DFT results

orthorhombic RbGaCl₄ (rubidium gallium tetrachloride) (space group Pnma), hole carriers
functional: HSE06 + spin-orbit coupling
remark: The holes are so heavy that they may hop rather than move in bands, which the calculation assumes
S at carrier concentration 1e+18 cm⁻³ and T = 600 K: 798 μV/K
S at carrier concentration 1e+19 cm⁻³ and T = 600 K: 599 μV/K
S at carrier concentration 1e+20 cm⁻³ and T = 600 K: 401 μV/K
S at carrier concentration 1e+21 cm⁻³ and T = 600 K: 205 μV/K

SrInAlTe4 (space group P4/nbm), electrons
functional: HSE06 + spin-orbit coupling
S at carrier concentration 1e+18 cm⁻³ and T = 600 K: -420 μV/K
S at carrier concentration 1e+19 cm⁻³ and T = 600 K: -232 μV/K
S at carrier concentration 1e+20 cm⁻³ and T = 600 K: -100 μV/K

tetragonal Ba₂OSe (space group P4/nmm), hole carriers
functional: r2SCAN + spin-orbit coupling
S at carrier concentration 1e+18 cm⁻³ and T = 600 K: 736 μV/K
S at carrier concentration 1e+19 cm⁻³ and T = 600 K: 537 μV/K
S at carrier concentration 1e+20 cm⁻³ and T = 600 K: 341 μV/K
S at carrier concentration 1e+21 cm⁻³ and T = 600 K: 157 μV/K

CaMgGe (space group Pnma), electrons
functional: HSE06 + spin-orbit coupling
S at carrier concentration 1e+19 cm⁻³ and T = 600 K: -327 μV/K
S at carrier concentration 1e+20 cm⁻³ and T = 600 K: -229 μV/K
S at carrier concentration 1e+21 cm⁻³ and T = 600 K: -93 μV/K

monoclinic potassium lanthanum palladium oxide KLaPdO₃ (space group C2/m), hole carriers
functional: HSE06 + spin-orbit coupling
S at carrier concentration 1e+18 cm⁻³ and T = 600 K: 799 μV/K
S at carrier concentration 1e+19 cm⁻³ and T = 600 K: 601 μV/K
S at carrier concentration 1e+20 cm⁻³ and T = 600 K: 402 μV/K
S at carrier concentration 1e+21 cm⁻³ and T = 600 K: 204 μV/K

orthorhombic yttrium bismuth vanadium oxide YBi₃V₄O₁₆ (space group C222), hole carriers
functional: r2SCAN + spin-orbit coupling
S at carrier concentration 1e+18 cm⁻³ and T = 600 K: 711 μV/K
S at carrier concentration 1e+19 cm⁻³ and T = 600 K: 512 μV/K
S at carrier concentration 1e+20 cm⁻³ and T = 600 K: 315 μV/K
S at carrier concentration 1e+21 cm⁻³ and T = 600 K: 121 μV/K

monoclinic magnesium zinc fluoride MgZn₃F₈ (space group Cm), hole carriers
functional: HSE06 + spin-orbit coupling
S at carrier concentration 1e+18 cm⁻³ and T = 600 K: 759 μV/K
S at carrier concentration 1e+19 cm⁻³ and T = 600 K: 560 μV/K
S at carrier concentration 1e+20 cm⁻³ and T = 600 K: 362 μV/K
S at carrier concentration 1e+21 cm⁻³ and T = 600 K: 166 μV/K

tetragonal thallium monoselenide, hole carriers
functional: r2SCAN + spin-orbit coupling
remark: The undoped crystal's own electrons and holes change the coefficient by 10 μV/K or more up to 10¹⁸ per cm³ at 300 K, up to 10¹⁹ at 600 K and up to 10²⁰ at 900 K, and the second set's often at heavier doping and lower temperature too. Those values, of which some even have their sign reversed, hang on the gap, and on giving electrons and holes the same relaxation time. r2SCAN usually makes a gap too narrow. HSE06 gives these bands a gap of 0.44 eV
S at carrier concentration 1e+18 cm⁻³ and T = 600 K: -99 μV/K
S at carrier concentration 1e+19 cm⁻³ and T = 600 K: 33 μV/K
S at carrier concentration 1e+20 cm⁻³ and T = 600 K: 116 μV/K

BaTaF7 (space group P21/m), holes
functional: HSE06 + spin-orbit coupling
remark: The holes are so heavy that they may hop rather than move in bands, which the calculation assumes
S at carrier concentration 1e+18 cm⁻³ and T = 600 K: 848 μV/K
S at carrier concentration 1e+19 cm⁻³ and T = 600 K: 649 μV/K
S at carrier concentration 1e+20 cm⁻³ and T = 600 K: 451 μV/K
S at carrier concentration 1e+21 cm⁻³ and T = 600 K: 254 μV/K

cubic Sr₂ZnWO₆ (strontium zinc tungstate) (space group Fm3̄m), hole carriers
functional: r2SCAN + spin-orbit coupling
S at carrier concentration 1e+18 cm⁻³ and T = 600 K: 772 μV/K
S at carrier concentration 1e+19 cm⁻³ and T = 600 K: 574 μV/K
S at carrier concentration 1e+20 cm⁻³ and T = 600 K: 377 μV/K
S at carrier concentration 1e+21 cm⁻³ and T = 600 K: 186 μV/K

tetragonal Ca₄SeS₃ (space group P4/mmm), hole carriers
functional: HSE06 + spin-orbit coupling
S at carrier concentration 1e+18 cm⁻³ and T = 600 K: 580 μV/K
S at carrier concentration 1e+19 cm⁻³ and T = 600 K: 383 μV/K
S at carrier concentration 1e+20 cm⁻³ and T = 600 K: 201 μV/K
S at carrier concentration 1e+21 cm⁻³ and T = 600 K: 74 μV/K

cubic silver tantalum telluride Ag₃TaTe₄ (space group P4̄3m), conduction electrons
functional: r2SCAN + spin-orbit coupling
remark: The undoped crystal's own electrons and holes change the coefficient by 10 μV/K or more up to 10¹⁸ per cm³ at 900 K, and the second set's often at heavier doping and lower temperature too. Those values hang on the gap, and on giving electrons and holes the same relaxation time. r2SCAN usually makes a gap too narrow. HSE06 gives these bands a gap of 1.75 eV
S at carrier concentration 1e+18 cm⁻³ and T = 600 K: -692 μV/K
S at carrier concentration 1e+19 cm⁻³ and T = 600 K: -494 μV/K
S at carrier concentration 1e+20 cm⁻³ and T = 600 K: -297 μV/K
S at carrier concentration 1e+21 cm⁻³ and T = 600 K: -107 μV/K

rhombohedral potassium lithium aluminum hydride K₂LiAlH₆ (space group R3̄m), hole carriers
functional: r2SCAN + spin-orbit coupling
S at carrier concentration 1e+18 cm⁻³ and T = 600 K: 671 μV/K
S at carrier concentration 1e+19 cm⁻³ and T = 600 K: 473 μV/K
S at carrier concentration 1e+20 cm⁻³ and T = 600 K: 279 μV/K
S at carrier concentration 1e+21 cm⁻³ and T = 600 K: 113 μV/K

orthorhombic zinc beryllium sulfide ZnBeS₂ (space group Pmn2₁), conduction electrons
functional: r2SCAN + spin-orbit coupling
S at carrier concentration 1e+18 cm⁻³ and T = 600 K: -511 μV/K
S at carrier concentration 1e+19 cm⁻³ and T = 600 K: -318 μV/K
S at carrier concentration 1e+20 cm⁻³ and T = 600 K: -160 μV/K
S at carrier concentration 1e+21 cm⁻³ and T = 600 K: -58 μV/K

triclinic Ba₄Si₂Te₅Se₃ (space group P1), hole carriers
functional: HSE06 + spin-orbit coupling
S at carrier concentration 1e+18 cm⁻³ and T = 600 K: 550 μV/K
S at carrier concentration 1e+19 cm⁻³ and T = 600 K: 355 μV/K
S at carrier concentration 1e+20 cm⁻³ and T = 600 K: 178 μV/K
S at carrier concentration 1e+21 cm⁻³ and T = 600 K: 48 μV/K

tetragonal InBi (indium monobismuthide) (space group P4/nmm), hole carriers
functional: r2SCAN + spin-orbit coupling
remark: The undoped crystal's own electrons and holes change the coefficient by 10 μV/K or more up to 10²⁰ per cm³ at 300 K, up to 10²¹ at 600 K and up to 10²¹ at 900 K, and the second set's often at heavier doping and lower temperature too. Those values hang on the overlap, and on giving electrons and holes the same relaxation time. r2SCAN can close a real gap. HSE06 gives these bands no gap
S at carrier concentration 1e+18 cm⁻³ and T = 600 K: 40 μV/K
S at carrier concentration 1e+19 cm⁻³ and T = 600 K: 41 μV/K
S at carrier concentration 1e+20 cm⁻³ and T = 600 K: 47 μV/K
S at carrier concentration 1e+21 cm⁻³ and T = 600 K: 46 μV/K